First-principles data

DFT-r2SCAN predicts that Al2 Ga4 Zn5 [C2/m] has a cell volume of 360.6 Å³ and a number of atoms in the cell of 22.

r²SCAN+rVV10 gives K1 Sn1 Te2 Tl1 [C2/m] a unit cell volume of 749.8 Å³ and a number of formula units Z of 4.

vdW-DF2 predicts that CeIr2 [Fd-3m] has a cell volume (Z = 8) of 486.0 Å³.

DFT-HSE06 gives Bi1 O6 Ti2 Tl1 [R3m] a unit cell volume (hexagonal axes) of 390.9 Å³ and a number of atoms in the cell of 30.